Q: What does HSE06 hybrid DFT give for ordered LaGe₀.₂₅Si₀.₇₅ (space group Pmm2)?
A: The atomic volume is 26.0 Å^3/atom.